Task: estimate the PBE+U result for Li3Ni3MnO8 (lithium nickel manganese oxide) (space group #12).
Answer: M_tot 6.0 μB per formula unit

Q: What does DFT-r2SCAN give for CsUTaS6 (cesium uranium tantalum sulfide) (space group #67)?
A: The M_tot is 0.00 μB per formula unit.

Task: estimate the r2SCAN+U+rVV10 result for Tl2MnI4 (thallium manganese iodide) (space group #65).
Answer: M_tot 0.00 μB per formula unit

Q: What does DFT-PBEsol give for La2MnReIn10 intermetallic (space group #139) (remark: another spin order may be lower)?
A: The M_tot is 3.02 μB per formula unit.

Task: estimate the r2SCAN+rVV10 result for Sr3P2S8 (space group #164).
Answer: M_tot 0.00 μB per formula unit

Q: What does DFT-r2SCAN give for SmAgF4 (samarium silver fluoride) (space group #174) (remark: 4f moments left out)?
A: The M_tot is 0.00 μB per formula unit.

Task: estimate the DFT-PBEsol result for Co2NiAg intermetallic (space group #139) (remark: another spin order may be lower).
Answer: M_tot 3.92 μB per formula unit

Task: estimate the r2SCAN+rVV10 result for Ba2TlBr3F2 (space group #139).
Answer: M_tot 0.00 μB per formula unit